Simulation summary

| formula | functional | remark | result |
|---|---|---|---|
| cubic Li₂Te(110) covered by cubic NiAl(110), fit 3 | r²SCAN+rVV10 with HSE06 band edges | this method failed a lab check: a barrier's change between two metals on one substrate | barrier height Φ_Bn 1.07 eV; barrier height Φ_Bp 1.85 eV |
| half-Heusler ZrCoBi(110) covered by CsCl-type ErMg(110) | r²SCAN+rVV10 with HSE06 band edges | this method failed a lab check: a barrier's change between two metals on one substrate; 4f levels left out | barrier height Φ_Bn 0.531 eV; barrier height Φ_Bp 0.764 eV |
| MgY/β-Ga₂O₃(100) Schottky contact | r²SCAN with HSE06 band edges | this method failed its lab check | barrier height Φ_Bn 0.09 eV; barrier height Φ_Bp 4.10 eV |
| Fm-3m Ag(100) on Cc Cu2SiS3(010) | r²SCAN+rVV10 with HSE06 band edges | this method failed a lab check: a barrier's change between two metals on one substrate | barrier height Φ_Bn 1.58 eV; barrier height Φ_Bp 0.930 eV |
| InSe(0001) [P-6m2] covered by face-centered cubic Pb(111) | r²SCAN+rVV10 with HSE06 band edges | this method failed a lab check: a barrier's change between two metals on one substrate | barrier height Φ_Bn -0.310 eV; barrier height Φ_Bp 1.41 eV |
| orthorhombic SnS(100) covered by cubic HfC(100) | r²SCAN+rVV10 with HSE06 band edges | this method failed a lab check: a barrier's change between two metals on one substrate | barrier height Φ_Bn 0.681 eV; barrier height Φ_Bp 0.548 eV |
| MgY/SiGe(001) Schottky contact | r²SCAN with HSE06 band edges | this method failed its lab check | barrier height Φ_Bn 0.32 eV; barrier height Φ_Bp 0.71 eV |
| I4/mcm Cr5B3(101) on P-4m2 AlGaAs2(001) [zincblende (100)], fit 4 | r²SCAN+rVV10 with HSE06 band edges | this method failed a lab check: a barrier's change between two metals on one substrate | barrier height Φ_Bn 0.707 eV; barrier height Φ_Bp 1.04 eV |
| Sb(0001) on GeO2(101) (rutile structure) | r²SCAN+rVV10 with HSE06 band edges | - | barrier height Φ_Bn 0.41 eV |
| Fm-3m Cu(100) on Fm-3m MgS(100) | r²SCAN+rVV10 with HSE06 band edges | this method failed a lab check: a barrier's change between two metals on one substrate | barrier height Φ_Bn 1.02 eV; barrier height Φ_Bp 2.82 eV |
| Ta₃Sb/c-BN(001) Schottky contact | r²SCAN with HSE06 band edges | this method failed its lab check | barrier height Φ_Bn 3.50 eV; barrier height Φ_Bp 2.28 eV |
| LaH2 on In2AsP(001) | r²SCAN with HSE06 band edges | this method failed its lab check | barrier height Φ_Bn -0.44 eV; barrier height Φ_Bp 1.19 eV |